DFT results

When SrNi4O8 (space group R-3m) is calculated with PBEsol+U, the strongest infrared line is 541 cm-1, the strongest infrared line's intensity is 2523 km/mol, the total infrared intensity is 6510 km/mol and the highest polar longitudinal frequency is 658 cm-1. We ran DFT-r2SCAN on LaMn2C2 (space group I4/mmm) and found that its width of hyperbolic range is 0.00 eV and its mean interband ε2 from 800 to 2500 nm is 26. We ran GAM on a carbon-for-selenium substitution (site 2 of 3) in Cu2CdSiSe4 (space group Pmn21) (1/16 substitution) and found that its largest spin moment on one atom is 0.007 μB. When Sb3Se4 (space group P63/m) is calculated with DFT-HSE06, the volume is 28.0 Å³ per atom. When Mg5Rh6P (space group Immm) is calculated with DFT-r2SCAN, the interband ε2 (0.5 eV) is 45, the interband ε2 (0.75 eV) is 32, the interband ε2 (1 eV) is 29, the interband ε2 (1.25 eV) is 21, the interband ε2 (1.5 eV) is 20 and the interband ε2 (2 eV) is 16. When Sc5Al2O2 (space group Imma) is calculated with DFT-r2SCAN, the resistivity at 300 K of a square wire 8 nm wide in r2SCAN, with any correction for spin-orbit coupling is 95.9 μΩ cm, the Drude lifetime of the electrons at 300 K in r2SCAN, with any correction for spin-orbit coupling is 13.3 fs, the phonon-limited resistivity at 77 K by Ziman's formula is 16.05 μΩ cm, the plasma energy in r2SCAN, with any correction for spin-orbit coupling is 1.79 eV, the rise of the phonon-limited resistivity with temperature at 300 K in r2SCAN, with any correction for spin-orbit coupling is 0.382 % per K and the ratio of the highest to the lowest resistivity by direction in r2SCAN, with any correction for spin-orbit coupling is 3.65. We ran DFT-r2SCAN on NaSmP2S6 (space group P21/c) and found that its electrons per atom (filled shells, Sm 5d) is 1.7, its electrons per atom (filled shells, P 3p) is 2.9, its electrons per atom (filled shells, S 3p) is 4.6 and its band centre from the valence band top (filled shells, S 3p) is -2.12 eV. We ran r2SCAN+SOC on electrons in Cu2GeSe3 (space group Cc) (remark: The undoped crystal's own electrons and holes change the coefficient by 10 μV/K or more up to 10¹⁸ per cm³ at 300 K, up to 10²⁰ at 600 K and up to 10²⁰ at 900 K, and the second set's often at heavier doping and lower temperature too. Those values hang on the gap, and on giving electrons and holes the same relaxation time. r2SCAN usually makes a gap too narrow. HSE06 gives these bands a gap of 0.42 eV) and found that its highest power factor over relaxation time (300 K) is 6.6 ×10¹⁰ W/(m K² s), its highest power factor over relaxation time (600 K) is 20 ×10¹⁰ W/(m K² s) and its highest power factor over relaxation time (900 K) is 31 ×10¹⁰ W/(m K² s).